Simulation summary

crystal; symmetry; theory; result
InZnRh; P-62m; r2SCAN; "In 5p orbital occupancy per atom 2.2; occupied In 5p band center relative to the Fermi level -3.73 eV"
Ti2ZrAs; Cmcm; r2SCAN; "Zr 4d orbital occupancy per atom 3.2; occupied Zr 4d band center relative to the Fermi level -1.54 eV; Ti 3d orbital occupancy per atom 2.9; occupied Ti 3d band center relative to the Fermi level -1.28 eV; As 4s orbital occupancy per atom 1.5; occupied As 4s band center relative to the Fermi level -11.96 eV"
Au3Ag5; Cmmm; r2SCAN; "Ag 4d orbital occupancy per atom 9.9; occupied Ag 4d band center relative to the Fermi level -4.66 eV; Au 5d orbital occupancy per atom 9.8; occupied Au 5d band center relative to the Fermi level -4.30 eV"
Hf2TiNi4As4; Pm; r2SCAN; "Hf 5d orbital occupancy per atom 3.2; occupied Hf 5d band center relative to the Fermi level -3.37 eV; Ti 3d orbital occupancy per atom 2.9; occupied Ti 3d band center relative to the Fermi level -2.36 eV; Ni 3d orbital occupancy per atom 8.9; occupied Ni 3d band center relative to the Fermi level -2.35 eV"